Simulation summary

Q: What does DFT-r2SCAN give for orthorhombic Y<sub>2</sub>GaSi<sub>3</sub> [Imm2]?
A: The states at the Fermi level per eV per atom of its element (Y 4d) is 0.44, the states at the Fermi level per eV per atom of its element (Ga 4s) is 0.081, the states at the Fermi level per eV per atom of its element (Ga 4p) is 0.17 and the states at the Fermi level per eV per atom of its element (Si 3p) is 0.17.

Q: What does DFT-r2SCAN give for hexagonal LaNiSi [P-6m2]?
A: The states at the Fermi level per eV per atom of its element (La 5d) is 0.55, the states at the Fermi level per eV per atom of its element (La 4f) is 0.083, the states at the Fermi level per eV per atom of its element (Ni 3d) is 0.72 and the states at the Fermi level per eV per atom of its element (Si 3p) is 0.68.

Task: estimate the r2SCAN+rVV10 result for tetragonal Sr<sub>2</sub>Ge<sub>2</sub>Bi [P4/mbm].
Answer: states at the Fermi level per eV per atom of its element (Sr 4d) 0.17, states at the Fermi level per eV per atom of its element (Ge 4s) 0.024, states at the Fermi level per eV per atom of its element (Ge 4p) 0.28, states at the Fermi level per eV per atom of its element (Bi 6s) 0.037 and states at the Fermi level per eV per atom of its element (Bi 6p) 0.19

Q: What does DFT-r2SCAN give for monoclinic Ca<sub>2</sub>Ir<sub>2</sub>InSn<sub>3</sub> [Cm]?
A: The states at the Fermi level per eV per atom of its element (Ca 3d) is 0.28, the states at the Fermi level per eV per atom of its element (Ir 5d) is 0.41, the states at the Fermi level per eV per atom of its element (In 5s) is 0.040, the states at the Fermi level per eV per atom of its element (In 5p) is 0.33, the states at the Fermi level per eV per atom of its element (Sn 5s) is 0.036 and the states at the Fermi level per eV per atom of its element (Sn 5p) is 0.33.

Q: What does DFT-r2SCAN give for monoclinic Cr<sub>2</sub>Co<sub>3</sub>Ir<sub>3</sub> [Pm]?
A: The states at the Fermi level per eV per atom of its element (Cr 3d) is 0.58, the states at the Fermi level per eV per atom of its element (Co 3d) is 0.65 and the states at the Fermi level per eV per atom of its element (Ir 5d) is 0.40.

Q: What does DFT-r2SCAN give for monoclinic Ta<sub>2</sub>Ni<sub>3</sub>Pt<sub>4</sub> [C2/m]?
A: The states at the Fermi level per eV per atom of its element (Ta 5d) is 0.58, the states at the Fermi level per eV per atom of its element (Ni 3d) is 0.71 and the states at the Fermi level per eV per atom of its element (Pt 5d) is 0.32.

Task: estimate the DFT-r2SCAN result for LaCu2Al3 [Cmcm].
Answer: states at the Fermi level per eV per atom of its element (La 5d) 0.84, states at the Fermi level per eV per atom of its element (La 4f) 0.090, states at the Fermi level per eV per atom of its element (Cu 3d) 0.073 and states at the Fermi level per eV per atom of its element (Al 3p) 0.18

Task: estimate the DFT-r2SCAN result for YMo2Ga2 [I4/mmm].
Answer: states at the Fermi level per eV per atom of its element (Y 4d) 0.33, states at the Fermi level per eV per atom of its element (Mo 4d) 0.40, states at the Fermi level per eV per atom of its element (Ga 4s) 0.005 and states at the Fermi level per eV per atom of its element (Ga 4p) 0.11

Q: What does DFT-r2SCAN give for Mg3AgAu [Pm-3m]?
A: The states at the Fermi level per eV per atom of its element (Ag 4d) is 0.027 and the states at the Fermi level per eV per atom of its element (Au 5d) is 0.040.

Q: What does DFT-r2SCAN give for Ca2NiPt3As4 [P-4m2]?
A: The states at the Fermi level per eV per atom of its element (Ca 3d) is 0.28, the states at the Fermi level per eV per atom of its element (Ni 3d) is 1.12, the states at the Fermi level per eV per atom of its element (Pt 5d) is 0.36, the states at the Fermi level per eV per atom of its element (As 4s) is 0.058 and the states at the Fermi level per eV per atom of its element (As 4p) is 0.43.

Q: What does DFT-r2SCAN give for orthorhombic SrAgZn<sub>2</sub>Sn [Imm2]?
A: The states at the Fermi level per eV per atom of its element (Sr 4d) is 0.56, the states at the Fermi level per eV per atom of its element (Ag 4d) is 0.048, the states at the Fermi level per eV per atom of its element (Zn 3d) is 0.007, the states at the Fermi level per eV per atom of its element (Sn 5s) is 0.036 and the states at the Fermi level per eV per atom of its element (Sn 5p) is 0.47.

Task: estimate the DFT-r2SCAN result for CoPdSn4 [R-3m].
Answer: states at the Fermi level per eV per atom of its element (Co 3d) 0.63, states at the Fermi level per eV per atom of its element (Pd 4d) 0.14, states at the Fermi level per eV per atom of its element (Sn 5s) 0.070 and states at the Fermi level per eV per atom of its element (Sn 5p) 0.21